Formula & Space group & Theory & Result \\
\hline
Ca4U2O9 & P3c1 & r²SCAN & unit-cell volume 443.7 Å³; number of formula units Z 2 \\
orthorhombic Rb$_{2}$CdO$_{2}$ & Pbcn & r2SCAN+rVV10 & unit-cell volume (20 atoms) 414.4 Å³ \\
tetragonal CoPtCu$_{2}$ & I4/mmm & r²SCAN & unit-cell volume (8 atoms) 101.0 Å³ \\
tetragonal Mn$_{6}$GeSi & P4/mmm & r²SCAN & unit-cell volume 99.36 Å³; number of formula units Z 1; volume per atom 12.42 Å³ \\
trigonal TaCr$_{3}$Al$_{2}$C$_{2}$ & P3m1 & GGA-PBEsol & unit-cell volume (8 atoms) 93.54 Å³ \\
orthorhombic Sc$_{6}$IrAl$_{5}$ & Cmmm & r²SCAN & unit-cell volume 447.8 Å³; number of atoms in the cell 24 \\
hexagonal VZn$_{3}$ & P6$_{3}$/mmc & GGA-PBEsol & unit-cell volume 107.2 Å³; number of formula units Z 2 \\
tetragonal Rb$_{7}$Fe$_{2}$F$_{11}$ & I4/mmm & r2SCAN+U & unit-cell volume 766.0 Å³; number of atoms in the cell 40 \\
triclinic Ge$_{3}$WN$_{4}$ & P$\bar{1}$ & r²SCAN & unit-cell volume 915.8 Å³; number of formula units Z 8 \\
tetragonal LuPt$_{3}$B & P4mm & r²SCAN & unit-cell volume 77.45 Å³; number of atoms in the cell 5 \\
cubic HfRh$_{2}$Zn & Fm$\bar{3}$m & GGA-PBEsol & unit-cell volume 238.0 Å³; number of atoms in the cell 16; volume per atom 14.87 Å³ \\
cubic AuAl & Pm$\bar{3}$m & MACE-MPA-0 (machine-learned potential) & unit-cell volume (2 atoms) 33.34 Å³ \\